Calculated properties

The Mössbauer signal from 151Eu nuclei in LiEu₂RuO₆ (P2₁/c) was studied in r²SCAN, where its δIS (Eu, rel. to EuF₃) equals 0.3 mm/s. The Mössbauer signal from 151Eu nuclei in SrEuSi₂N₄ (I4̄) was studied in r²SCAN, where its δIS (Eu, rel. to EuF₃) equals -11.1 mm/s, its quadrupolar coupling constant at the Eu nucleus equals 19.89 mm/s, its Vzz(Eu) equals 15.8 ×10²¹ V/m² and its quadrupole asymmetry parameter for europium equals 0.00.